DFT results

formula; space group; theory; result
GaAlO3; Pna21; DFT-r2SCAN; "elastic modulus c44 92.2 GPa; elastic modulus c55 67.0 GPa; elastic modulus c66 114 GPa"
double perovskite Ca2InTaO6; -; DFT-r2SCAN; elastic modulus c46 -1.4 GPa
BaMn4Se8; R-3m; r2SCAN+rVV10; "elastic modulus c11 67.1 GPa; elastic modulus c12 24.8 GPa; elastic modulus c13 11.9 GPa; elastic modulus c33 39.0 GPa; elastic modulus c44 2.8 GPa; elastic modulus c14 3.2 GPa"
BaAg2SiTeS3; P1; r2SCAN+rVV10; "elastic modulus c24 3.1 GPa; elastic modulus c25 -5.0 GPa; elastic modulus c26 -4.1 GPa; elastic modulus c34 10.2 GPa; elastic modulus c35 -3.2 GPa; elastic modulus c36 0.9 GPa"
Na2ZnSiO4; Pc; DFT-r2SCAN; "elastic modulus c11 132 GPa; elastic modulus c12 39.4 GPa; elastic modulus c13 70.2 GPa; elastic modulus c22 125 GPa; elastic modulus c23 84.3 GPa; elastic modulus c33 132 GPa"
RbIn5S8; C2/m; DFT-r2SCAN; "elastic modulus c11 93.3 GPa; elastic modulus c12 33.7 GPa; elastic modulus c13 22.2 GPa; elastic modulus c22 96.2 GPa; elastic modulus c23 19.6 GPa; elastic modulus c33 67.1 GPa"
V5As3; I4/mcm; DFT-r2SCAN; "elastic modulus c11 243 GPa; elastic modulus c12 68.4 GPa; elastic modulus c13 49.0 GPa; elastic modulus c33 229 GPa; elastic modulus c44 82.7 GPa; elastic modulus c66 109 GPa"
Rb2NaMoF6; Fm-3m; r2SCAN+U; "elastic modulus c11 91.9 GPa; elastic modulus c12 23.1 GPa; elastic modulus c44 20.9 GPa"
CsAuSe3; C2/c; r2SCAN+rVV10; "elastic modulus c44 9.0 GPa; elastic modulus c55 15.4 GPa; elastic modulus c66 9.5 GPa; elastic modulus c15 -12.2 GPa; elastic modulus c25 6.9 GPa; elastic modulus c35 -7.4 GPa"
Mn2Ni3Pt2; C2/m; DFT-r2SCAN; "elastic modulus c11 291 GPa; elastic modulus c12 146 GPa; elastic modulus c13 113 GPa; elastic modulus c22 234 GPa; elastic modulus c23 148 GPa; elastic modulus c33 279 GPa"
MnFe2Ru; I4/mmm; DFT-r2SCAN; "elastic modulus c11 191 GPa; elastic modulus c12 152 GPa; elastic modulus c13 121 GPa; elastic modulus c33 234 GPa; elastic modulus c44 115 GPa; elastic modulus c66 130 GPa"
Sc8PTe3S3; R-3m; DFT-r2SCAN; "elastic modulus c11 138 GPa; elastic modulus c12 40.6 GPa; elastic modulus c13 47.7 GPa; elastic modulus c33 129 GPa; elastic modulus c44 54.7 GPa; elastic modulus c14 -15.6 GPa"
Mn2Fe3Zn; P4/mmm; DFT-r2SCAN; "elastic modulus c11 302 GPa; elastic modulus c12 6.6 GPa; elastic modulus c13 71.8 GPa; elastic modulus c33 186 GPa; elastic modulus c44 82.2 GPa; elastic modulus c66 12.4 GPa"
BaSn2F6; C2/c; DFT-r2SCAN; "elastic modulus c11 62.4 GPa; elastic modulus c12 14.4 GPa; elastic modulus c13 16.3 GPa; elastic modulus c22 27.9 GPa; elastic modulus c23 19.4 GPa; elastic modulus c33 59.0 GPa"
Sm4Mg3Co2; P2/m; DFT-r2SCAN; "elastic modulus c11 60.1 GPa; elastic modulus c12 36.2 GPa; elastic modulus c13 34.1 GPa; elastic modulus c22 68.4 GPa; elastic modulus c23 33.8 GPa; elastic modulus c33 57.2 GPa"
Ru2Zn6Ga; C2/m; DFT-r2SCAN; elastic modulus c46 4.2 GPa